When Al₅As₃Se₃ in Pmm2 is calculated with SevenNet-l3i5 (machine-learned potential), the unit cell volume (Z = 1) is 272.5 Å³.

We ran DFT-PBEsol on intermetallic AuCuSn₂ in P3̄m1 and found that its unit cell volume is 81.04 Å³ and its number of formula units Z is 1.

We ran PBE+U on the cesium chromium oxide Cs₂CrO₄ in Pnma and found that its unit cell volume is 632.2 Å³, its number of formula units Z is 4 and its volume per atom is 22.58 Å³.

When Ca₂Cu₈Sb₃As in Amm2 is calculated with DFT-PBEsol, the unit cell volume is 478.0 Å³, the number of atoms in the cell is 28 and the volume per atom is 17.07 Å³.

We ran B3PW91 on the barium strontium indium phosphide BaSrIn₂P₂ in P3̄m1 and found that its unit cell volume is 177.0 Å³, its number of formula units Z is 1 and its volume per atom is 29.50 Å³.

When SrMg4S2O3 in Cm is calculated with DFT (r2SCAN), the unit cell volume is 320.1 Å³, the number of atoms in the cell is 20 and the volume per atom is 16.01 Å³.

We ran DFT-PBE on the ytterbium scandium antimonide YbScSb₄ in Amm2 and found that its unit cell volume (Z = 2) is 306.2 Å³ and its volume per atom is 25.51 Å³.

When rock-salt ScS in Fm-3m is calculated with DFT (r2SCAN), the unit cell volume (8 atoms) is 141.3 Å³ and the volume per atom is 17.66 Å³.

We ran rSCAN on SbRuO3 in P4mm and found that its unit cell volume is 63.22 Å³ and its number of atoms in the cell is 5.

We ran r2SCAN+U on Mn₇SiO₁₂ in P4₂/nmc and found that its unit cell volume is 420.4 Å³ and its number of formula units Z is 2.

We ran DFT (r2SCAN) on zinc-blende CdSe and found that its unit cell volume (Z = 4) is 230.7 Å³.

We ran DFT-PBEsol on RbK₃In₄Pb₂Sn₂ in I4mm and found that its unit cell volume is 814.3 Å³, its number of formula units Z is 2 and its volume per atom is 33.93 Å³.

We ran PBE+U on GdNiGeSi₂ in P2/m and found that its unit cell volume is 172.5 Å³ and its number of formula units Z is 2.

When the iron chloride FeCl₂ in C2/m is calculated with r2SCAN+rVV10, the unit cell volume is 253.3 Å³, the number of atoms in the cell is 12 and the volume per atom is 21.11 Å³.

When the vanadium zinc carbide V₃ZnC₂ in P6₃/mmc is calculated with DFT-PBEsol, the unit cell volume is 128.3 Å³, the number of atoms in the cell is 12 and the volume per atom is 10.69 Å³.

We ran DFT (r2SCAN) on CaSn in Cmcm and found that its unit cell volume (8 atoms) is 242.6 Å³.

When the tantalum oxide Ta₂O₅ in Cmmm is calculated with AM05, the unit cell volume is 192.7 Å³ and the number of atoms in the cell is 14.

We ran r2SCAN+U+rVV10 on the sodium lead manganese bromide NaPb₂MnBr₈ in P2/m and found that its unit cell volume is 378.7 Å³ and its number of formula units Z is 1.

We ran DFT (r2SCAN) on the strontium rhodium gallium germanide SrRhGa₄Ge₂ in P4/mmm and found that its unit cell volume is 154.6 Å³ and its number of atoms in the cell is 8.

We ran r2SCAN+rVV10 on Mg₄RuBr₄Cl₆ in C2/m and found that its unit cell volume is 694.5 Å³, its number of formula units Z is 2 and its volume per atom is 23.15 Å³.

When Mo₂SSe₃ in P3m1 is calculated with GFN1-xTB (tight binding) (remark: doubtful: it relaxed to a cell whose proportions differ from the given one's by over 8%), the unit cell volume is 117.6 Å³ and the number of formula units Z is 1.

We ran DFT (r2SCAN) on the indium aluminum antimonide In₃AlSb₄ in I4̄2m and found that its unit cell volume is 537.1 Å³, its number of formula units Z is 2 and its volume per atom is 33.57 Å³.

We ran DFT (r2SCAN) on intermetallic RbAuZn₂ in R3̄m and found that its unit cell volume (hexagonal axes, Z = 3) is 326.8 Å³.

When GeSi₉C₂ in Pmm2 is calculated with HSEsol, the unit cell volume is 194.9 Å³ and the number of formula units Z is 1.

When Lu₈B₁₈O₂₇Cl₂₄ in P3 is calculated with r2SCAN+rVV10, the unit cell volume (Z = 1) is 1372 Å³.

We ran PET-MAD-S 1.6 (machine-learned potential) on the potassium calcium arsenide KCaAs in P4/nmm and found that its unit cell volume is 199.6 Å³ and its number of atoms in the cell is 6.

When Y₂ZnP₂Br₂ in R3m is calculated with PET-OMat-S (machine-learned potential), the unit cell volume (hexagonal axes, Z = 6) is 1180 Å³ and the volume per atom is 28.08 Å³.

When InGa₃As₃Sb in Amm2 is calculated with SevenNet-0 (machine-learned potential), the unit cell volume is 427.7 Å³, the number of formula units Z is 2 and the volume per atom is 26.73 Å³.

When the scandium palladium gallium silicide Sc₃Pd₂Ga₃Si in P6̄2m is calculated with DFT (r2SCAN), the unit cell volume (Z = 1) is 155.9 Å³ and the volume per atom is 17.32 Å³.

We ran DFT-PBE on Lu5Cr2In4 in Pbam and found that its unit cell volume (22 atoms) is 520.1 Å³.

We ran PET-OMAD-S+D3(BJ) (machine-learned potential) on rock-salt MgSe in Fm3̄m and found that its unit cell volume (8 atoms) is 155.1 Å³ and its volume per atom is 19.38 Å³.

When the thulium osmium iron silicide Tm₂Os₂FeSi₁₀ in P4/mbm is calculated with DFT-PBE, the unit cell volume (Z = 2) is 466.8 Å³.